At the DFT (r2SCAN) level, intermetallic NbW4 (40-1) (C2/m) (remark: on (40−1), with the saddle 1.83 eV below the gas) shows a dissociative adsorption barrier of gas-phase CO2 (r2SCAN) of 0.00 eV.